First-principles data

We ran r2SCAN meta-GGA on tetragonal InSr₂O₃F (P4/nmm) and found that its volume of the conventional unit cell (14 atoms) is 220.5 Å³ and its volume per atom is 15.75 Å³. We ran GFN1-xTB (tight binding) on cubic InB₃P₄ (P-43m) and found that its unit cell volume is 124.5 Å³, its number of atoms in the cell is 8 and its volume per atom is 15.57 Å³. We ran mBEEF on CdMg3O4 (R-3m) and found that its unit-cell volume (hexagonal axes, 24 atoms) is 246.0 Å³ and its volume per atom is 10.25 Å³. We ran DFT (PBEsol) on orthorhombic Ir₅W (Amm2) and found that its cell volume is 171.6 Å³ and its number of formula units Z is 2. We ran r2SCAN meta-GGA on tetragonal IrRuBaGe₂ (I-4m2) and found that its unit cell volume (10 atoms) is 210.4 Å³ and its volume per atom is 21.04 Å³. When tetragonal NbHfC₂ (P4/mmm) is calculated with DFT (PBE), the unit cell volume (4 atoms) is 47.41 Å³ and the volume per atom is 11.85 Å³. We ran r2SCAN meta-GGA on tetragonal IrRh₂Re (P4mm) and found that its unit cell volume (4 atoms) is 56.24 Å³. When monoclinic Zr₂UF₁₂ (C2/m) is calculated with r2SCAN+U, the cell volume V is 802.8 Å³, the number of atoms in the cell is 60 and the volume per atom is 13.38 Å³. When Ti3CrNiH5 (Imm2) is calculated with r2SCAN meta-GGA, the cell volume is 175.0 Å³ and the number of formula units Z is 2. When L12 Pt3Sn (Pm-3m) is calculated with r2SCAN meta-GGA, the cell volume V is 65.23 Å³ and the number of atoms in the cell is 4. We ran PBEsol+U on orthorhombic Zn₂Mg₂STe₃ (Pmm2) and found that its unit-cell volume is 219.9 Å³ and its number of formula units Z is 1. When trigonal Sc₂CaTe₃ (P-3m1) is calculated with r2SCAN meta-GGA, the unit cell volume is 165.1 Å³, the number of formula units Z is 1 and the volume per atom is 27.52 Å³. When cubic Laves phase Al₂La is calculated with DFT (PBE), the cell volume is 546.1 Å³ and the number of atoms in the cell is 24. We ran DFT (PBEsol) on orthorhombic PdTi₂SiGe (Pmc2₁) and found that its unit-cell volume (Z = 2) is 149.4 Å³. When monoclinic GaAlZn₄Y₆ (C2/m) is calculated with r2SCAN meta-GGA, the unit cell volume is 548.1 Å³ and the number of formula units Z is 2. We ran DFT (PBE) on tetragonal NbLi₄O₄ (I4/m) and found that its unit cell volume (18 atoms) is 195.4 Å³.